First-principles data

Within r²SCAN, Au14ZnIn (P4/mmm) is found to have a formation energy of -0.1 eV/atom. monoclinic La4BBrCl4 (C2/m, #12) was studied in r²SCAN+rVV10, where its field gradient Vzz (B) equals -0.13 ×10²¹ V/m², its field gradient's asymmetry (B) equals 0.45, its quadrupole coupling size (B) equals 0.128 MHz, its highest NQR line (B) equals 0.066 MHz, its field gradient Vzz (Br) equals -7.64 ×10²¹ V/m² and its field gradient's asymmetry (Br) equals 0.06.